First-principles data

We ran r²SCAN + spin-orbit coupling on electrons in Na2SnGe2O6(OH)2 [P-1, triclinic] and found that its Seebeck coefficient (1e+18 cm⁻³ doping, 600 K) is -471 μV K⁻¹, its Seebeck coefficient (1e+19 cm⁻³ doping, 600 K) is -276 μV K⁻¹ and its Seebeck coefficient (1e+20 cm⁻³ doping, 600 K) is -108 μV K⁻¹.
We ran r²SCAN with HSE06 band edges on Si on Al's site in YAB (YAl3(BO3)4) [R32] and found that its number of unpaired electrons in the +1 charge state is 0.00, its number of unpaired electrons in the 0 charge state is 1 and its number of unpaired electrons in the -1 charge state is 0.00.
When cubic ZnTe (temperature: 300, mass of: Zn, mass: 24.3) is calculated with Boltzmann equation in r²SCAN, with Zn's mass set to 24.3, the coherence fraction κ_C/(κ_P + κ_C) at 300 K from r2SCAN BTE calculations with one element's mass modified is 1.00 %, the r2SCAN BTE 4ph share of heat-carrying phonon scattering at T = 300 K with mass substitution on one element is 25.0 %, the phonon MFP at 50% κ_L accumulation at 300 K from the r2SCAN BTE with the atomic mass of one element modified is 161.1 nm, the lattice thermal conductivity along the a axis at 300 K from the Boltzmann transport equation in r2SCAN with the atomic mass of one element changed is 28.64 W m⁻¹ K⁻¹, the phonon thermal conductivity along the b axis at T = 300 K from r²SCAN Boltzmann transport calculations with the mass of one atomic species modified is 28.64 W m⁻¹ K⁻¹ and the lattice thermal conductivity along the c axis at 300 K (BTE, r2SCAN, one element's mass modified) is 28.64 W m⁻¹ K⁻¹.
When Cd5STe2Se2 [P1, triclinic] is calculated with hybrid DFT (HSE06), the volume is 30.6 Å^3/atom.